DFT results

Within r²SCAN with HSE06 band edges, a substitutional Al impurity at the Ge site (Al_Ge) in tetragonal garnet CaGeO3 (8d: 0, 0, 0.5) (remark: further charges may be stable) is found to have an emission width at 300 K (electron capture at charge 0) of 0.71 eV. The Ge self-interstitial (Ge_i) in γ-Ge3N4 (Fd-3m) was studied in r²SCAN with HSE06 band edges (remark: further charges may be stable), where its emission width at 300 K (hole capture at charge 0) equals 0.43 eV. Within r²SCAN+rVV10 with HSE06 band edges, Nb on Zr's site in Ba2ZrS4 (I4/mmm) (remark: further charges may be stable; The perfect crystal gains by a distortion that a defect or a carrier set off in another calculation, so it is probably unstable at 0 K, and these numbers are for the undistorted form) is found to have an emission width at 300 K (hole capture at charge 0) of 0.32 eV. A substitutional Nd impurity at the Zn site (Nd_Zn) in MgZnS2 (Pmc2_1) was studied in r²SCAN with HSE06 band edges (remark: further charges may be stable), where its emission width at 300 K (hole capture at charge 0) equals 0.35 eV. A substitutional Mn impurity at the Sc site (Mn_Sc) in CaSc2TiO6 (R3) (position 3a, x/a = 0, y/b = 0, z/c = 0.22) was studied in r²SCAN with HSE06 band edges (remark: further charges may be stable), where its emission width at 300 K (hole capture at charge 0) equals 0.71 eV. Within r²SCAN with HSE06 band edges, Ti on Nb's site in Ba2AlNbO6 (Fm-3m) is found to have an emission width at 300 K (electron capture at charge 0) of 0.60 eV. Within r²SCAN+rVV10 with HSE06 band edges, interstitial Se in Ga2TeSe2 (I41md) (remark: further charges may be stable) is found to have an emission width at 300 K (hole capture at charge -2) of 0.33 eV. Within r²SCAN with HSE06 band edges, a substitutional Cr impurity at the Y site (Cr_Y) in Y4Si2O7S3 (I4_1/amd) (16g site at (0.17, 0.42, 0.88)) is found to have an emission width at 300 K (hole capture at charge -1) of 0.56 eV. Within r²SCAN with HSE06 band edges, a substitutional Si impurity at the vanadium site (Si_V) in GaVO4 (C2/m) is found to have an emission width at 300 K (electron capture at charge 0) of 0.64 eV. A N vacancy (V_N) in ScGa7N8 (Cm) (position 2a, x/a = 0.76, y/b = 0, z/c = 0.65) was studied in HSE06 (remark: further charges may be stable), where its emission width at 300 K (electron capture at charge +2) equals 0.55 eV. Within r²SCAN with HSE06 band edges, a substitutional N impurity at the O site (N_O) in CaS3O10 (P2_1/c) (Wyckoff position 4e at (0.18, 0.65, 0.35)) is found to have an emission width at 300 K (electron capture at charge 0) of 0.89 eV. Within r²SCAN with HSE06 band edges, Sn on Bi's site in Bi7Ta3O18 (P1) (site 1a at 0.9 0.7 0.41) is found to have an emission width at 300 K (electron capture at charge 0) of 0.60 eV.